Simulation summary

r2SCAN+U with the gap of HSE06, with independent particles gives the lithium nickel tungsten oxide Li2NiW2O8 (No. 2) a film extinction coefficient at 248 nm of 0.23 and a film n at 248 nm of 2.94.

r2SCAN+rVV10 with the gap of HSE06, with independent particles predicts that copper indium ditelluride (CuInTe2) (No. 122) has a film extinction coefficient at 248 nm of 2.15 and a film n at 248 nm of 2.99.